r2SCAN+rVV10 predicts that K2TeI6 (potassium hexaiodotellurate(IV)) [P4/mnc, #128] has a mass density of 4.32 g/cc, an energy above the lowest-energy combination of other phases of 15 meV atom⁻¹ and a cohesive energy of 2.29 eV per atom.
DFT (PBE) gives Np2AsPo [R-3m, #166] a mass density of 10.82 g/cc, a cohesive energy of 4.41 eV per atom and a D(EF) of 1.85 per eV per atom.
DFT (r2SCAN) gives TiCuSn [P6_3mc, #186] a mass density of 7.57 g/cc, an energy above the lowest-energy combination of other phases of 8 meV atom⁻¹, a cohesive energy of 4.16 eV per atom and a D(EF) of 0.44 per eV per atom.
r2SCAN+U predicts that Ba2MnTcO6 [P-3m1] has a mass density of 6.49 g/cc and an energy above the lowest-energy combination of other phases of 21 meV atom⁻¹.
r2SCAN+rVV10 gives BaCu2S2 [Pnma] a mass density of 5.76 g/cc, an energy above the lowest-energy combination of other phases of -9 meV atom⁻¹ and a cohesive energy of 4.47 eV per atom.
DFT (r2SCAN) predicts that CaLu2HfO6 [Pc, #7] (NM calculation) has a mass density of 8.56 g/cc and a cohesive energy of 7.13 eV per atom.
DFT (r2SCAN) gives TbCdBiTe [P3m1, #156] a mass density of 7.42 g/cc and an energy above the lowest-energy combination of other phases of 69 meV atom⁻¹.
DFT (r2SCAN) predicts that YFe4B4 [P4_2/nmc, #137] has a mass density of 6.53 g/cc, an energy above the lowest-energy combination of other phases of 134 meV atom⁻¹, a cohesive energy of 5.54 eV per atom and a D(EF) of 0.55 per eV per atom.